Computed values

[r2SCAN+U] orthorhombic Cs2VF6 in No. 63 (remark: without LO-TO splitting): highest-frequency Γ mode without LO–TO splitting = 643 cm-1